Simulation summary

DFT (PBEsol) gives VTa3Nb2C6 (#156) a lowest Γ-point phonon frequency excluding acoustic modes (imaginary reported as negative) of 87.47 cm-1.
hybrid DFT (HSE06) gives SrYAgSe3 (Cmcm) a lowest Γ-point phonon frequency excluding acoustic modes (imaginary reported as negative) of 39.46 cm-1.